First-principles data

Q: What does r2SCAN+U give for V2O3F [P4/m]?
A: The volume of the unit cell (24 atoms) is 306.7 Å³.

Q: What does PET-OMAD-S (machine-learned potential) give for MgSeO4 [Cmcm]?
A: The volume of the conventional unit cell (Z = 4) is 293.2 Å³ and the volume per atom is 12.22 Å³.

Q: What does r2SCAN+rVV10 give for CsV2S3 [Cmcm]?
A: The unit cell volume is 618.7 Å³ and the number of formula units Z is 4.

Q: What does GGA-PBEsol give for Cd2Al3InO8 [R-3m]?
A: The unit cell volume (hexagonal axes) is 471.8 Å³, the number of formula units Z is 3 and the volume per atom is 11.23 Å³.

Q: What does DFT-LDA give for InGa2Sb3 [P63mc]?
A: The volume of the conventional unit cell is 354.1 Å³ and the number of formula units Z is 2.

Task: estimate the rVV10 result for SiSH2 [Cm].
Answer: unit cell volume 142.2 Å³ and number of atoms in the cell 8

Task: estimate the PET-MAD-S 1.6 (machine-learned potential) result for InAl4GaN6 [Cm].
Answer: cell volume V 272.3 Å³, number of atoms in the cell 24 and volume per atom 11.34 Å³

Q: What does r²SCAN give for CsRbMn2Zn2As4 [C222]?
A: The volume of the conventional unit cell (20 atoms) is 510.6 Å³.

Q: What does GGA-PBEsol give for SnTl2Se2O8 [R-3m]?
A: The unit cell volume (hexagonal axes, Z = 3) is 626.3 Å³.

Q: What does GGA-PBE give for BaSrVSnO6 [P3m1]?
A: The conventional cell volume is 156.8 Å³ and the number of atoms in the cell is 10.

Q: What does HSEsol give for BaAgSe2 [C2/m]?
A: The volume of the conventional unit cell (Z = 4) is 443.7 Å³.

Task: estimate the r2SCAN+rVV10 result for Y2SnBi [Cmcm].
Answer: cell volume 467.7 Å³, number of formula units Z 4 and volume per atom 29.23 Å³